DFT-r2SCAN predicts that Cs2LiCr(CN)6 (space group P21/c, #14) has a VB1–VB2 splitting in the spin channel of the VBM of 0.00 eV.

r2SCAN+U gives CsNiRhF6 (space group P312, #149) a VB1–VB2 splitting in the spin channel of the VBM of 0.00 eV and an absolute energy difference between the majority- and minority-spin VBMs of 0.01 eV.

r2SCAN+rVV10 gives MgUI6 (space group P-31m, #162) a VB1–VB2 splitting in the spin channel of the VBM of 0.05 eV.

r2SCAN+rVV10 gives NaNpBr5 (space group C2/c, #15) a VB1–VB2 splitting in the spin channel of the VBM of 0.21 eV.

r2SCAN+U+rVV10 gives CsVBr3 (space group P63/mmc, #194) a VB1–VB2 splitting in the spin channel of the VBM of 0.00 eV.

r2SCAN+rVV10 gives Na2TlReCl8 (space group P2/m, #10) a VB1–VB2 splitting in the spin channel of the VBM of 0.48 eV.

DFT-r2SCAN predicts that GdWN3 (space group P21/m, #11) has a VB1–VB2 splitting in the spin channel of the VBM of 0.00 eV.

DFT-r2SCAN gives NpO(PO4) (space group Pnma) a VB1–VB2 splitting in the spin channel of the VBM of 0.00 eV.

r2SCAN+U gives Ac2FeCrO6 (space group P4/mmm, #123) a VB1–VB2 splitting in the spin channel of the VBM of 0.11 eV.

DFT-r2SCAN predicts that AgMgGe2O6 (space group C2/c, #15) has a VB1–VB2 splitting in the spin channel of the VBM of 0.00 eV.

DFT-r2SCAN gives Cu5ZnO8 (space group F-43m, #216) a VB1–VB2 splitting in the spin channel of the VBM of 0.05 eV.

r2SCAN+U gives Ba3MnTi2O9 (space group P63mc, #186) a VB1–VB2 splitting in the spin channel of the VBM of 0.00 eV.